{"compound": "cubic Ti2Co3RuIn2", "space_group": "Pn-3m", "method": "r²SCAN", "unit cell volume (16 atoms) [Å³]": 231.2}
{"compound": "RhBO3", "space_group": "R-3c", "method": "PBEsol", "unit cell volume (hexagonal axes, Z = 6) [Å³]": 266.3, "volume per atom [Å³]": 8.876}
{"compound": "3C-silicon carbide", "method": "PW91", "unit cell volume (Z = 4) [Å³]": 84.11}
{"compound": "trigonal CsAgSnBr6", "space_group": "P312", "method": "r2SCAN+rVV10", "unit cell volume (Z = 1) [Å³]": 346.8}
{"compound": "tetragonal Ti4Fe", "space_group": "I4/m", "method": "HSE06", "unit cell volume [Å³]": 152.9, "number of atoms in the cell": 10}
{"compound": "hexagonal Zr6FeGa2", "space_group": "P-62m", "method": "GAM", "unit cell volume (9 atoms) [Å³]": 180.3}
{"compound": "alpha-titanium", "method": "r²SCAN", "unit cell volume [Å³]": 34.62, "number of atoms in the cell": 2, "volume per atom [Å³]": 17.31}
{"compound": "C15 Laves phase TaV2", "method": "LDA", "unit cell volume (24 atoms) [Å³]": 342.0}
{"compound": "orthorhombic NbIr", "space_group": "Cmcm", "method": "MACE-MPA-0 (machine-learned potential)", "unit cell volume [Å³]": 132.1, "number of formula units Z": 4, "volume per atom [Å³]": 16.51}
{"compound": "hexagonal Na3Ba3Sb2Bi", "space_group": "P-62m", "method": "PBEsol", "unit cell volume [Å³]": 312.1, "number of formula units Z": 1}
{"compound": "orthorhombic CaLaNi4Si4", "space_group": "Cmmm", "method": "r²SCAN", "unit cell volume (Z = 2) [Å³]": 315.8}
{"compound": "triclinic CaCu4O3", "space_group": "P-1", "method": "r²SCAN", "unit cell volume [Å³]": 213.0, "number of atoms in the cell": 16}
{"compound": "cubic Sr (strontium)", "space_group": "Fm-3m", "method": "r²SCAN", "unit cell volume (4 atoms) [Å³]": 226.9, "volume per atom [Å³]": 56.72}
{"compound": "tetragonal SnO2 (tin dioxide)", "space_group": "P4_2/nmc", "method": "PET-OMat-S (machine-learned potential)", "unit cell volume [Å³]": 71.55, "number of atoms in the cell": 6}
{"compound": "monoclinic YLu3Co4", "space_group": "Cm", "method": "PBEsol", "unit cell volume [Å³]": 290.1, "number of atoms in the cell": 16, "volume per atom [Å³]": 18.13}
{"compound": "orthorhombic Sc4Pt3Ge", "space_group": "Pmm2", "method": "TM", "remark": "doubtful: the cell isn't fully relaxed", "unit cell volume (8 atoms) [Å³]": 147.8}